According to r2SCAN, Ba$_5$Bi$_4$ (Cmce, No. 64) has a cell volume V (36 atoms) of 1566 Å³ and a volume per atom of 43.50 Å³.
At the HSE06 level, BaGd$_2$NiO$_5$ (Immm, No. 71) shows a unit-cell volume of 252.7 Å³ and a number of formula units Z of 2.
According to PET-OMat-S (machine-learned potential), Nb3W4Mo (Cmm2) has a conventional cell volume of 269.8 Å³ and a number of formula units Z of 2.
At the HSE06 level, ScB4As5 (I-4) shows a unit-cell volume of 319.8 Å³ and a number of atoms in the cell of 20.
At the PET-OMat-S (machine-learned potential) level, PtSi (P6$_3$mc, No. 186) (remark: doubtful: it relaxed to a cell whose proportions differ from the given one's by over 8%) shows a conventional cell volume (Z = 2) of 76.14 Å³ and a volume per atom of 19.04 Å³.
According to optB86b-vdW, NbSe$_4$Te (Cmc2$_1$, No. 36) has a cell volume (Z = 4) of 625.2 Å³.
At the PBE level, BaO$_6$SrZr$_2$ (Fm$\bar{3}$m, No. 225) shows a unit cell volume (40 atoms) of 593.7 Å³.
According to PBEsol, AlB2-type BaGa$_2$ (P6/mmm, No. 191) has a cell volume (Z = 1) of 83.43 Å³.
At the HSE06+D3 level, BCl$_2$Hf$_2$ (P$\bar{3}$m1, No. 164) shows a cell volume V of 89.95 Å³ and a number of formula units Z of 1.
According to r2SCAN, AsBaHZn (P4/nmm, No. 129) has a volume of the unit cell (8 atoms) of 170.4 Å³.
At the MS-B86bl level, GaLiPtZr (F$\bar{4}$3m, No. 216) shows a unit cell volume (16 atoms) of 250.7 Å³.
According to HSE06, BaSrCd2 (R3m) has a unit-cell volume (hexagonal axes, 12 atoms) of 522.0 Å³ and a volume per atom of 43.50 Å³.
According to HSE06, half-Heusler LiMgSb (F$\bar{4}$3m, No. 216) has a cell volume V (12 atoms) of 290.5 Å³.
According to vdW-DF2, double perovskite AgBr$_6$Cs$_2$Tl has a unit cell volume of 1543 Å³ and a number of formula units Z of 4.
At the PET-MAD-S 1.6+D3(BJ) (machine-learned potential) level, antifluorite Li2Te (Fm-3m) shows a cell volume (Z = 4) of 264.7 Å³.
According to PET-MAD-S 1.6 (machine-learned potential), Zr2As2S (P63/mmc) has a cell volume of 221.9 Å³ and a number of atoms in the cell of 10.
At the r²SCAN+rVV10 level, RbFeSeS (Immm) shows a cell volume (16 atoms) of 437.4 Å³.
At the PBEsol level, green phase BaCuO$_5$Sm$_2$ shows a volume of the conventional unit cell of 508.7 Å³, a number of atoms in the cell of 36 and a volume per atom of 14.13 Å³.
According to PBE, C$_2$N$_3$Nb$_5$ (R$\bar{3}$m, No. 166) has a conventional cell volume (hexagonal axes, Z = 3) of 331.1 Å³ and a volume per atom of 11.04 Å³.
At the MACE-MPA-0 (machine-learned potential) level, GeN$_4$O$_2$Si$_3$ (P1, No. 1) shows a volume of the conventional unit cell of 126.7 Å³ and a number of formula units Z of 1.
According to PBEsol, Sr3VAsO8 (R3m) has a unit cell volume (hexagonal axes) of 537.3 Å³ and a number of formula units Z of 3.
At the PBE level, Ru$_2$TaTi (Pmma, No. 51) shows a volume of the unit cell of 122.4 Å³ and a number of atoms in the cell of 8.
At the PBEsol level, AlCuNiSc (F$\bar{4}$3m, No. 216) shows a volume of the unit cell of 222.2 Å³ and a number of formula units Z of 4.
At the r2SCAN level, Ga$_2$O$_5$Pd (R$\bar{3}$m, No. 166) shows a unit cell volume (hexagonal axes) of 272.2 Å³ and a number of formula units Z of 3.